Calculated properties

Formula, Space group, Method, r²SCAN bandgap excluding SOC [eV]
cesium potassium cadmium arsenide CsKCd2As2, P4mm, r2SCAN meta-GGA, 0.66
yttrium titanium molybdenum oxide Y2TiMoO8, I-4, r2SCAN meta-GGA, 2.77
C16H12N6O2, P21/c, r2SCAN meta-GGA, 3.39
KSc5Se8, C2/m, r2SCAN meta-GGA, 1.37
potassium lithium hafnium oxide KLiHfO3, Cmcm, r2SCAN meta-GGA, 4.69
LaZrSbO6, P312, r2SCAN meta-GGA, 3.98
La4B6O15, C2/c, r2SCAN meta-GGA, 5.18
Sr6Te3SeS2, C2/m, r2SCAN meta-GGA, 2.08
cadmium aluminum molybdenum oxide Cd4Al6MoO16, I-43m, r2SCAN meta-GGA, 3.65
gallium zirconium bromide GaZrBr7, Pc, r2SCAN meta-GGA, 3.34
Ba2CaS2I2, I4/mmm, r2SCAN meta-GGA, 3.27
barium magnesium tin sulfide Ba2MgSnS5, Cmc21, r2SCAN meta-GGA, 0.68